NbWSe4 [P-3m1] was studied in r2SCAN+D3(BJ), where its cell volume (12 atoms) equals 255.4 Å³.